Computed values

1. TiSi2-type titanium digermanide, ε = -1.5% along [001], all other strain components zero: DFT (LDA) electronic density of states near the Fermi level (within about 0.2 eV) 0.355 states/eV per atom, E_strain 3.533 meV per atom, uniaxial stress σ (positive in tension) -5.478 GPa
2. Ta3Ag2 [I4/mmm, tetragonal]: LDA+SOC electronic density of states near the Fermi level (within about 0.2 eV) 0.663 states/eV per atom
3. Ba3CaMg [Cmcm, orthorhombic], (001)-oriented surface, 9.3 Å thick layer: DFT-PBEsol electronic density of states near the Fermi level (within about 0.2 eV) 1.649 states/eV per atom
4. La3AuAl3Si2 [P-62m, hexagonal]: DFT (LDA) electronic density of states near the Fermi level (within about 0.2 eV) 0.466 states/eV per atom
5. TiPdNiAu [I-4m2, tetragonal], (100)-oriented surface, 5.8 Å thick layer: optB86b-vdW electronic density of states near the Fermi level (within about 0.2 eV) 0.969 states/eV per atom
6. ZrSc2Pt3Hg3 [Amm2, orthorhombic]: r²SCAN+D3(BJ) electronic density of states near the Fermi level (within about 0.2 eV) 0.701 states/eV per atom
7. Ag2Pd2SbAs [P4mm], on the lattice of Rh2Pd2SbAs: DFT-HSE06 electronic density of states near the Fermi level (within about 0.2 eV) 0.367 states/eV per atom
8. Pt5InAs [P4/mmm]: TM electronic density of states near the Fermi level (within about 0.2 eV) 0.158 states/eV per atom